Calculated properties

formula	space group	functional	relative temperature coefficient of the electron-phonon resistivity, d(ln ρ)/dT, at room temperature [% per K]
HfCuSi2	P4/nmm	Ziman's formula (on r2SCAN's electron-phonon coupling, with PBEsol's spin-orbit correction)	0.394